{"formula": "orthorhombic GeS2", "case": "interstitial H, growth conditions giving the lowest defect formation energy", "xc": "r2SCAN+rVV10 with HSE06 band edges", "formation energy with Fermi level in mid gap [eV]": 1.21}